First-principles data

Within GGA-PBEsol, trigonal K₂ZnSnBi₂ (P3m1, #156) is found to have a unit cell volume (6 atoms) of 224.7 Å³ and a volume per atom of 37.45 Å³.
BaCuTe2 (P4/nmm) was studied in r2SCAN meta-GGA, where its cell volume (Z = 2) equals 248.7 Å³.
Within r²SCAN+rVV10, Sr6As3P (P21/c) is found to have a conventional cell volume (20 atoms) of 684.4 Å³ and a volume per atom of 34.22 Å³.
trigonal ordered In₀.₅Ga₀.₅Sb (P3m1, #156) was studied in SCAN, where its cell volume equals 126.7 Å³ and its number of atoms in the cell equals 4.
orthorhombic Mg₄PtRh (Cmmm, #65) was studied in r2SCAN meta-GGA, where its unit-cell volume equals 206.3 Å³ and its number of atoms in the cell equals 12.
trigonal InGa₂F₉ (P321, #150) was studied in r2SCAN meta-GGA, where its conventional cell volume (12 atoms) equals 151.8 Å³.
monoclinic BaSrGeS₄ (P2₁/m, #11) was studied in r²SCAN+rVV10, where its volume of the conventional unit cell (Z = 2) equals 367.1 Å³ and its volume per atom equals 26.22 Å³.
triclinic BiAsI₅Cl (P1̄, #2) was studied in r²SCAN+D4, where its unit cell volume (16 atoms) equals 640.8 Å³ and its volume per atom equals 40.05 Å³.
tetragonal MgAu₂S₄ (I4₁/a, #88) was studied in HSE06 hybrid DFT, where its cell volume (28 atoms) equals 539.4 Å³.
tetragonal ZnBe₃O₄ (I4̄2m, #121) was studied in r2SCAN meta-GGA, where its unit cell volume (16 atoms) equals 127.4 Å³.
hexagonal Ba₃SrGa₄Si₄ (P6̄m2, #187) was studied in HSE06 hybrid DFT, where its unit cell volume equals 313.3 Å³, its number of formula units Z equals 1 and its volume per atom equals 26.10 Å³.
AuCd-type MoPt was studied in optB86b-vdW, where its cell volume (4 atoms) equals 60.60 Å³ and its volume per atom equals 15.15 Å³.
tetragonal CoMoCu (P4/nmm, #129) was studied in HSE06 hybrid DFT, where its conventional cell volume equals 75.44 Å³ and its number of formula units Z equals 2.
Mo4W3Al (Pmmm) was studied in GGA-PBEsol, where its unit cell volume equals 122.8 Å³ and its number of atoms in the cell equals 8.
tetragonal Y₄CPb₂ (I4/mmm, #139) was studied in r2SCAN meta-GGA, where its unit cell volume (14 atoms) equals 371.8 Å³ and its volume per atom equals 26.55 Å³.
hexagonal SrNi₂Zn₃ (P6/mmm, #191) was studied in BLYP, where its cell volume (Z = 1) equals 108.4 Å³.